Computed values

| Compound | Space group | Theory | Remark | Result |
|---|---|---|---|---|
| TiRu2Al | P4/mmm | SevenNet-0 (machine-learned potential) | - | unit-cell volume 56.77 Å³; number of formula units Z 1; volume per atom 14.19 Å³ |
| Ta7Si5As6S | P-4m2 | DFT (LDA) | - | unit cell volume 593.6 Å³; number of atoms in the cell 38 |
| SiSSe | Ima2 | DFT (LDA) | doubtful: it relaxed to a cell whose proportions differ from the given one's by over 8% | unit-cell volume (12 atoms) 296.3 Å³ |
| beta-WP2 | - | r²SCAN+rVV10 | - | unit cell volume 176.3 Å³; number of formula units Z 4 |
| LiScS2 | R-3m | DFT-PBE | - | volume of the unit cell (hexagonal axes, 12 atoms) 216.7 Å³ |
| WPtAl | P4/nmm | DFT-r2SCAN | - | unit cell volume (Z = 2) 91.18 Å³ |
| LuZn2Hf2F15 | R3c | PBE0 | - | cell volume (hexagonal axes) 2006 Å³; number of formula units Z 6 |
| Ge3As4 | P63/m | DFT-r2SCAN | - | unit cell volume 377.6 Å³; number of atoms in the cell 14; volume per atom 26.97 Å³ |
| Mn3Sn | P63/mmc | DFT-PBEsol | - | volume of the unit cell (8 atoms) 106.0 Å³ |
| Cu6Hf2ZrAs6 | P-31m | PET-OMAD-S (machine-learned potential) | - | cell volume V 249.1 Å³; number of atoms in the cell 15 |
| Cu2Al2Se3Te | C2 | DFT-PBE | - | volume of the conventional unit cell 378.6 Å³; number of formula units Z 2 |
| RuPo2 | P-31m | r²SCAN+rVV10 | - | unit-cell volume 233.1 Å³; number of atoms in the cell 9 |